First-principles data

[PBEsol] Ni2FeSb (space group Fm-3m) (remark: not the ground state): density of electronic states g(E) within roughly 0.2 eV on either side of the Fermi level = 1.162 states/eV per atom, Fermi-surface average of v_F = 2.504 10⁵ m/s, spin polarization around the Fermi energy = -62.10 %, elastic constant C11 = 163.6 GPa, elastic constant C12 = 169.3 GPa, elastic constant C44 = 73.18 GPa
[PBEsol] Cr8V (space group I4/mmm): density of electronic states g(E) within roughly 0.2 eV on either side of the Fermi level = 0.587 states/eV per atom
[PBEsol] MgTaRh2 (space group P4/mmm): density of electronic states g(E) within roughly 0.2 eV on either side of the Fermi level = 0.754 states/eV per atom, Fermi-surface average of v_F = 3.920 10⁵ m/s, G_H = 57.93 GPa, VRH-averaged elastic modulus E = 152.0 GPa, elastic constant C11 = 194.5 GPa, elastic constant C12 = 97.62 GPa
[LDA] PdIrSi2 (space group Pmc2_1) (remark: doubtful: the average over energy may be far from the value at the Fermi level itself, and can even change the other way): density of electronic states g(E) within roughly 0.2 eV on either side of the Fermi level = 0.223 states/eV per atom
[PBEsol+D3(BJ)] In3Se (space group R-3m): density of electronic states g(E) within roughly 0.2 eV on either side of the Fermi level = 0.379 states/eV per atom, Fermi-surface average of v_F = 9.118 10⁵ m/s
[LDA] InAgCu3 (space group Cm), P = 20 GPa (remark: doubtful: it relaxed to a cell whose proportions differ from the given one's by over 8%): density of electronic states g(E) within roughly 0.2 eV on either side of the Fermi level = 0.260 states/eV per atom
[r2SCAN] Pd5Ir (space group P-6m2), (11-20) face, 6.8 Å slab: density of electronic states g(E) within roughly 0.2 eV on either side of the Fermi level = 1.823 states/eV per atom
[OFR2] Ta2CN (space group P-6m2): density of electronic states g(E) within roughly 0.2 eV on either side of the Fermi level = 0.525 states/eV per atom
[HSE06] GaFe2Mn (space group P4/mmm): density of electronic states g(E) within roughly 0.2 eV on either side of the Fermi level = 0.351 states/eV per atom, spin polarization around the Fermi energy = -20.29 %, largest atomic spin magnetic moment = 3.929 μ_B
[LDA] Ti4Al3 (space group I4/mmm): density of electronic states g(E) within roughly 0.2 eV on either side of the Fermi level = 1.058 states/eV per atom
[HSE06] CoNiAg (space group I4mm) (remark: doubtful: the cell isn't fully relaxed): density of electronic states g(E) within roughly 0.2 eV on either side of the Fermi level = 0.307 states/eV per atom, spin polarization around the Fermi energy = -22.48 %, largest atomic spin magnetic moment = 2.046 μ_B
[WC] Al3Pd2Gd (space group P6/mmm): density of electronic states g(E) within roughly 0.2 eV on either side of the Fermi level = 0.468 states/eV per atom, spin polarization around the Fermi energy = -9.53 %, largest atomic spin magnetic moment = 6.980 μ_B
[HSE06] GaPt3, slab cut parallel to the (101) plane, thickness: approx. 9 Å: density of electronic states g(E) within roughly 0.2 eV on either side of the Fermi level = 0.446 states/eV per atom
[HSE06+D3(BJ)] ZrTi2SeTe5 (space group P3m1), at the lattice parameters of Hf2ZrSeTe5: density of electronic states g(E) within roughly 0.2 eV on either side of the Fermi level = 0.179 states/eV per atom
[HSEsol+SOC] ZrSc3As2 (space group P-4m2): density of electronic states g(E) within roughly 0.2 eV on either side of the Fermi level = 0.523 states/eV per atom
[r2SCAN+rVV10] PdPtNi4B2 (space group Amm2), -0.8% biaxial strain in the (001) plane: density of electronic states g(E) within roughly 0.2 eV on either side of the Fermi level = 0.619 states/eV per atom, strain energy = 1.203 meV/atom, mean in-plane normal stress in the tension-positive convention = -2.319 GPa
[LAK] Fe2TeSeS2 (space group Pm), at 12 GPa: density of electronic states g(E) within roughly 0.2 eV on either side of the Fermi level = 0.064 states/eV per atom
[r2SCAN] Fe3Mn (space group Pmma), +4.5% [100] uniaxial strain: density of electronic states g(E) within roughly 0.2 eV on either side of the Fermi level = 0.734 states/eV per atom, spin polarization around the Fermi energy = -61.62 %, largest atomic spin magnetic moment = 3.618 μ_B, strain energy = 0.818 meV/atom, tension-positive uniaxial stress = 1.942 GPa
[rVV10] BaPdZn2Si (space group I4mm), +3% shear strain between [110] and [001]: density of electronic states g(E) within roughly 0.2 eV on either side of the Fermi level = 0.467 states/eV per atom, strain energy = 1.854 meV/atom, shear stress = 0.925 GPa
[PBEsol] RuSc5 (space group C2/m): density of electronic states g(E) within roughly 0.2 eV on either side of the Fermi level = 1.243 states/eV per atom, G_H = 36.27 GPa, VRH-averaged elastic modulus E = 92.35 GPa, Poisson's ratio (Voigt–Reuss–Hill average) = 0.273, longitudinal acoustic velocity (polycrystalline average) = 5.230 km s⁻¹, transverse wave speed c_T in a polycrystalline solid = 2.922 km s⁻¹
[HSEsol] Rh2In2Sn (space group P-3m1), +3% biaxial strain in the (0001) plane, other dimensions held: density of electronic states g(E) within roughly 0.2 eV on either side of the Fermi level = 0.364 states/eV per atom, strain energy = 32.89 meV/atom, mean in-plane normal stress in the tension-positive convention = 8.743 GPa
[LDA] PtFe7 (space group Pmmm), at the lattice parameters of Fe7Ni: density of electronic states g(E) within roughly 0.2 eV on either side of the Fermi level = 1.149 states/eV per atom, spin polarization around the Fermi energy = 1.75 %, largest atomic spin magnetic moment = 2.503 μ_B
[PBEsol] TiV4C5 (space group R-3m), +2% biaxial strain in (0001), no Poisson relaxation: density of electronic states g(E) within roughly 0.2 eV on either side of the Fermi level = 0.423 states/eV per atom, strain energy = 16.34 meV/atom, mean in-plane normal stress in the tension-positive convention = 13.97 GPa
[PBEsol+SOC] TiY3O (space group Pm-3m) (remark: doubtful: the run may have ended in a false, metastable or unconverged electronic or spin state): density of electronic states g(E) within roughly 0.2 eV on either side of the Fermi level = 1.503 states/eV per atom, largest atomic spin magnetic moment = 0.002 μ_B
[LDA] TiRhCu2 (space group I4/mmm): density of electronic states g(E) within roughly 0.2 eV on either side of the Fermi level = 0.395 states/eV per atom, Fermi-surface average of v_F = 4.102 10⁵ m/s
[BLYP] RhCuTe4 (space group P2/m), at 4 GPa: density of electronic states g(E) within roughly 0.2 eV on either side of the Fermi level = 0.426 states/eV per atom
[PBEsol] Sc3AsTe (space group P2_1/m), (010) face, 3.9 Å slab: density of electronic states g(E) within roughly 0.2 eV on either side of the Fermi level = 1.060 states/eV per atom
[vdW-DF2] In2PdSc (space group C2/m): density of electronic states g(E) within roughly 0.2 eV on either side of the Fermi level = 0.643 states/eV per atom
[HSE06] Zr2BiSb (space group R3m), -2.25% uniaxial strain along [0001]: density of electronic states g(E) within roughly 0.2 eV on either side of the Fermi level = 0.184 states/eV per atom, Fermi-surface average of v_F = 3.261 10⁵ m/s, strain energy = 3.122 meV/atom, tension-positive uniaxial stress = -1.723 GPa
[r2SCAN] GaNi4Nb (space group C2/m), (010)-plane biaxial strain: +1%: density of electronic states g(E) within roughly 0.2 eV on either side of the Fermi level = 0.692 states/eV per atom, strain energy = 1.184 meV/atom, mean in-plane normal stress in the tension-positive convention = 1.368 GPa
[optB88-vdW] Cu2Pt3Mo (space group P4/mmm): density of electronic states g(E) within roughly 0.2 eV on either side of the Fermi level = 0.616 states/eV per atom
[r2SCAN] KNaGa2Si2 (space group P4mm), on the lattice of KNaAl2Si2 (remark: doubtful): density of electronic states g(E) within roughly 0.2 eV on either side of the Fermi level = 0.122 states/eV per atom